First-principles data

- TaNbVRu in F-43m: r2SCAN Bader volume averaged over Ta sites 15.8 Å^3, Bader volume averaged over Nb sites 14.6 Å^3, Bader volume averaged over V sites 12.1 Å^3, Bader volume averaged over Ru sites 20.0 Å^3
- orthorhombic Zr₃AlN(010)/pyrite-type PdSb₂(110) stack: r2SCAN+rVV10 work of interfacial separation 3.59 J/m², shortest film–substrate distance 2.70 Å, Φ(Zr₃AlN) − Φ(PdSb₂) -0.55 eV
- C₁₄H₁₅IO₄S in P-1: r2SCAN+rVV10 electric field gradient V_zz at S -20.0 ×10²¹ V/m², η of the EFG at S 0.23, unsigned quadrupole coupling constant (QCC) of S 33.5 MHz, frequency of the uppermost S NQR line 16.9 MHz, electric field gradient V_zz at I 107 ×10²¹ V/m², η of the EFG at I 0.05
- NaPbClF2 in Cmcm: r2SCAN calculated electronic band gap 4.7 eV
- Cs₆BrCl₅ in C2/m: r2SCAN+rVV10 average Bader charge of Cs 0.85 e, average Bader charge of Br -0.83 e, average Bader charge of Cl -0.85 e
- AuNbSe2 in P63/mmc: HSE06 calculated electronic band gap 0.0 eV
- Hf₂Nb₃N₄ in P-3m1, lattice fixed to that of Hf₂Zr₃N₄: r2SCAN electronic density of states near the Fermi level (within about 0.2 eV) 0.351 states/eV per atom
- Rb2HgSnTe4 in I-42m: r2SCAN and r2SCAN+rVV10 (remark: signs depend on the cell's orientation) ionic part of the EO coefficient r41 2.82 pm/V, ionic part of the EO coefficient r63 -0.44 pm/V